Ti3Nb2Mo3 (space group Immm) / r2SCAN meta-GGA / unscreened Drude plasma energy: 5.40 eV / lowest of the three principal unscreened plasma energies: 4.98 eV / lowest plasmon frequency: 10.96 eV / plasmonic quality factor −ε_1/ε_2 at 633 nm: 0.13 / total solar absorptance of an opaque surface: 33 % / daylight transmission at 10 nm thickness: 17 %
Mg₂FeB₆ (space group Pbam) / r2SCAN meta-GGA / cell volume per atom: 8.8 A^3/atom
Pd(111) contact to BiOBr monolayer / r²SCAN+rVV10 with HSE06 band edges (remark: this method failed a lab check: a barrier's change between two contacts, against spectra) / Φ_Bp: 3.299 eV
Na₃Mg₂WO₆ (space group C2/m) / r²SCAN+U / calculated smallest valence-to-conduction band separation at the same k-point: 1.90 eV / calculated band gap in the presence of spin-orbit coupling: 1.83 eV
Sr₃GaGe₃ (space group Imm2) / r2SCAN meta-GGA / density ρ: 4.79 g/cm3 / energy above the lowest-energy combination of other phases: 20 meV/atom / E_coh: 3.50 eV atom⁻¹ / D(E_F): 0.38 per eV per atom
AgInSeS (space group Cc) / r²SCAN+rVV10 and r²SCAN (remark: signs depend on the cell's orientation) / d31: -4.5 pC/N / d32: 5.4 pC/N / d33: 1.4 pC/N / d35: 3.1 pC/N
MnZrSe3 (space group P21/m) / r2SCAN meta-GGA / average spin moment per Mn atom including induced moments: 4.92 Bohr magnetons
Sr₂RuCuZn₆ (space group C2/m) / DFT (PBEsol) / N(E) within ~0.2 eV of E_F: 0.489 states/eV per atom
YCu₂ZnGa (space group Imm2) / r2SCAN meta-GGA / volume-normalized absorption cross section of a small nanosphere in water (400–700 nm): 29 μm²/μm³ / volume-normalized absorption cross section of a small nanosphere in water (700–1350 nm): 3.2 μm²/μm³
SrCa3Pt2Pd (space group R-3m), R-3m order with 25% unlike pairs / PET-OMat-S (machine-learned potential) / E_f: -0.74 eV atom⁻¹
BaSr₃Mg₄ (space group P4/mmm) / r2SCAN meta-GGA / Ba 5p orbital occupancy per atom: 6.0 / DOS-weighted average of E − E_F over occupied Ba 5p states: -14.20 eV
amorphous Sb39Ge17Te44 / r²SCAN with HSE06's shift (remark: a learned potential made the glass; this method failed a lab check: Tauc gap, between like materials) / calculated band gap energy by the Tauc method: 0.315 eV
Hf₂CoGa₃ (space group Cm) / r2SCAN meta-GGA / calculated band gap in the presence of spin-orbit coupling: 0.00 eV
Ga2Se2S (space group Cc), at 600 K / r2SCAN meta-GGA / single-grain lattice thermal conductivity κ_l (a axis, 100 nm grain): 1.9 W/m·K / κ_L along b in a single 100 nm grain: 1.6 W/m·K / c-axis lattice thermal conductivity of a single 100 nm grain: 2.5 W/m·K
Mg₂Pd₈Se (space group Immm) / r2SCAN meta-GGA / calculated energy band gap: 0.00 eV
NiAuIn2 (space group P-3m1), (10-10) surface, 14.4 Å film / HSE06 hybrid DFT / N(E) within ~0.2 eV of E_F: 0.315 states/eV per atom
Ba₆AsSe₃S₂ (space group C2/m) / r²SCAN+rVV10 / n-type DOS effective mass: 12 mₑ / effective conduction band density of states (300 K): 1.1e+21 per cm³ / energy of the next same-spin conduction band above the lowest conduction band: 1.22 eV / hole effective mass m_p*: 3.6 mₑ / density of states effective mass of holes: 5.5 mₑ / 300 K effective density of valence-band states N_V: 3.2e+20 per cm³
MgAs₂Cl₂ (space group P3̄m1) / r²SCAN+rVV10 / magnetic moment per atom: 0.00 Bohr magnetons per atom
BeZnSi₂P₄ (space group I4̄), vacant Si site, 2b (0, 0, 0.5) / HSE06 hybrid DFT (remark: further charges may be stable) / double donor level (+2/+1) above E_v: 0.44 eV / double donor level (+2/+1) below E_c: 1.53 eV / donor level (+1/0) above E_v: 0.59 eV / donor level (+1/0) below E_c: 1.38 eV
ScPt₇Ge₂ (space group I4/mmm) / r2SCAN meta-GGA / R(450 nm): 60 % / R(550 nm): 58 % / R(633 nm): 57 % / R(650 nm): 57 %
zinc-blende beryllium telluride / r²SCAN+rVV10 / cell volume per atom: 22.4 A^3/atom
P6/mmm NbAu2(11-20) on P213 ZrOS(110) / r²SCAN+rVV10 with HSE06 band edges (remark: this method failed a lab check: a barrier's change between two metals on one substrate) / Φ_Bn: 0.92 eV / Φ_Bp: 2.56 eV
Eu₂SiO₃Cl₂ (space group I4/m) / r2SCAN meta-GGA / rms vibrational amplitude of europium in the c direction at 298 K: 0.119 angstrom / u_rms of Eu perpendicular to c at 298 K: 0.094 angstrom / rms vibrational amplitude of silicon in the c direction at 298 K: 0.083 angstrom / u_rms of Si perpendicular to c at 298 K: 0.073 angstrom / rms vibrational amplitude of oxygen in the c direction at 298 K: 0.105 angstrom / u_rms of O perpendicular to c at 298 K: 0.096 angstrom
Ta2S5 (space group C2/c) / HSE06 hybrid DFT / calculated minimum direct energy gap: 1.128 eV